DFT results

## MgNi5Ga2 [I4/mmm]
r2SCAN results
density of states at the Fermi level: 0.53 per eV per atom

## Sc8MgHf2 [C2/m]
r2SCAN results
density of states at the Fermi level: 1.03 per eV per atom

## YScPd [Pnma]
r2SCAN results
density of states at the Fermi level: 1.06 per eV per atom

## Mg5Pd2In5 [C2/m]
r2SCAN results
density of states at the Fermi level: 0.36 per eV per atom